First-principles data

Formula  Symmetry  Method  Cell volume (5 atoms) [Å³]
antiperovskite Sc₃InN  No. 221  DFT (r2SCAN)  88.40